Calculated properties

crystal & space group & case & functional & E(ε) − E(0) [meV atom⁻¹] & mean in-plane stress σ_∥ (positive = tensile) [GPa] \\
\hline
monoclinic C₃H₆CrN₂O₆ & No. 11 & ε_biax = -0.75% in the (001) plane & rVV10 & 0.126 & -0.250 \\
rhombohedral MgAgCl₃ & No. 148 & ε_biax = +4.5% in the (0001) plane & r2SCAN & 16.54 & 2.346 \\